DFT results

crystal & symmetry & functional & result \\
\hline
wurtsalt ZnZrN2 & P3m1 & r2SCAN+rVV10 & unit cell volume (4 atoms) 48.76 Å³ \\
Pt2In3Al & Cmmm & PET-OMat-S (machine-learned potential) & volume of the unit cell 512.4 Å³; number of formula units Z 4; volume per atom 21.35 Å³ \\
Mo$_6$HTe$_8$ & R$\bar{3}$, No. 148 & r2SCAN & cell volume (hexagonal axes, 45 atoms) 1109 Å³ \\
Hf$_3$TaCN$_3$ & Pmmm, No. 47 & r2SCAN+SOC & unit cell volume 92.18 Å³; number of formula units Z 1; volume per atom 11.52 Å³ \\
In2BP2As & P3m1 & PBEsol & unit-cell volume (6 atoms) 128.7 Å³; volume per atom 21.45 Å³ \\
MnFeSc$_2$O$_6$ & P2$_1$/c, No. 14 & r2SCAN & unit-cell volume (Z = 2) 203.6 Å³ \\
HfPtS$_4$ & C2/m, No. 12 & r2SCAN+D3(BJ) & unit cell volume (12 atoms) 250.3 Å³ \\
Cs$_4$TlVP$_4$ & I222, No. 23 & LDA & unit cell volume 646.4 Å³; number of formula units Z 2 \\
Cs2LiAlSb2 & Ibam & r2SCAN+rVV10 & unit cell volume 817.9 Å³; number of formula units Z 4 \\
MnReAl10 & Imm2 & AM05 & cell volume 346.3 Å³; number of formula units Z 2 \\
Cs2BaCaSb2 & Pccm & r2SCAN+rVV10 & volume of the unit cell (12 atoms) 564.1 Å³; volume per atom 47.01 Å³ \\
ZrRuFeSi & F$\bar{4}$3m, No. 216 & AM05 & cell volume V 217.4 Å³; number of formula units Z 4 \\